First-principles data

crystal & symmetry & system & method & remark & result \\
\hline
Co(H2PO2)Cl·H2O & Pbca & - & r²SCAN+rVV10 & - & incompressibility 27 GPa \\
BiMgFe2O6 & R3 & - & r²SCAN+U & - & O 2p PDOS per atom integrated over occupied states 5.1; occupied O 2p band centre relative to EF -3.44 eV \\
Ca2Ir2Ge2B & C2/m & - & r2SCAN & - & density of states at the Fermi level with spin-orbit coupling 0.23 per eV per atom \\
ScRhSn & P63/mmc & - & r2SCAN & - & CIE L* 75; CIELAB a* (+ red, − green) 1; CIE b* 2; C* (CIELAB color) 2 \\
La3Au3Bi4 & I-43d & Bi self-interstitial, under the most favorable growth conditions for the defect & r²SCAN+rVV10 with HSE06 band edges & - & formation energy at the VBM for charge state +5 2.44 eV; formation energy at the VBM for charge state +4 2.05 eV; formation energy at the VBM for charge state +3 2.00 eV; formation energy at the VBM for charge state +2 2.29 eV; formation energy at the VBM for charge state +1 2.71 eV; formation energy at the VBM for charge state 0 3.46 eV \\
Ta4GeC2Sb & P-6m2 & - & r2SCAN & - & absorption cross section per unit volume of a small sphere in water from 400 to 700 nm 13 μm²/μm³; absorption cross section per unit volume of a small sphere in water from 700 to 1350 nm 4.3 μm²/μm³ \\
K2AgBi & Cmcm & - & r²SCAN+SOC & The undoped crystal's own electrons and holes change the coefficient by 10 μV/K or more up to 10¹⁸ per cm³ at 900 K, and the second set's often at heavier doping and lower temperature too. Those values hang on the gap, and on giving electrons and holes the same relaxation time. r2SCAN usually makes a gap too narrow. HSE06 gives these bands a gap of 1.12 eV & intrinsic a-axis conductivity per unit relaxation time (σa/τ) at T = 600 K 0.00019 ×10¹⁸ per Ω m s; intrinsic a-axis conductivity per unit relaxation time (σa/τ) at T = 900 K 0.010 ×10¹⁸ per Ω m s; intrinsic electrical conductivity in the b direction divided by the relaxation time at 600 K 0.00036 ×10¹⁸ per Ω m s; intrinsic electrical conductivity in the b direction divided by the relaxation time at 900 K 0.017 ×10¹⁸ per Ω m s; intrinsic electrical conductivity in the c direction divided by the relaxation time at 600 K 0.00043 ×10¹⁸ per Ω m s; intrinsic electrical conductivity in the c direction divided by the relaxation time at 900 K 0.025 ×10¹⁸ per Ω m s \\
CdMg2Zn2STe4 & Cm & - & r²SCAN+rVV10 & - & E_form -0.79 eV per atom \\